| Crystal | Space group | Method | Result |
|---|---|---|---|
| BaAg₄La | F-43m | r2SCAN | theoretical density 7.989 g/cc; mean nearest-neighbour distance 3.126 angstrom; unit cell dimension a 8.379 angstrom; average nearest-neighbor distance at the 6-coordinate Ag site 2.963 angstrom |
| La2MgSb4 | P-4m2 | r²SCAN+rVV10 | electronic density of states N(E_F) with SO coupling 0.21 per eV per atom |